Calculated properties

compound  symmetry  functional  unit-cell volume (12 atoms) [Å³]
ZrZnGa  C2/m  DFT-r2SCAN  204.6